Calculated properties

Task: estimate the HSE06 result for tetragonal Bi$_2$AgSbTe$_4$ in I4/mmm, tetragonal.
Answer: cell volume (Z = 2) 495.6 Å³

Task: estimate the r2SCAN result for orthorhombic Mg$_{14}$YSi in Amm2, orthorhombic.
Answer: unit cell volume 719.0 Å³ and number of atoms in the cell 32